First-principles data

When IrSnCdO₆ (P312, trigonal) (temperature: 300) is calculated with Boltzmann equation in r2SCAN, the average phonon linewidth-to-frequency ratio at room temperature from the Boltzmann transport equation with r2SCAN is 1.47 % and the proportion of κ_L due to wave-like phonon tunnelling at room temperature (Boltzmann equation, r2SCAN) is 2.57 %.
When YGe₃(001) [Cmcm] with an Y₂C(0001) [R3̄m] overlayer is calculated with r2SCAN+rVV10, the interface separation energy is 2.31 J/m2, the shortest interatomic distance across the interface is 2.78 Å and the work function difference (film minus the substrate) is 0.03 eV.
When TaHfBa₂O₆ (Fm3̄m, cubic) is calculated with HSE06 hybrid DFT, the ΔH_f is -3.17 eV/atom.
We ran DFT (PBEsol) on SnCd₂Mg (P4/mmm, tetragonal) and found that its bulk modulus B_0 is 54 GPa.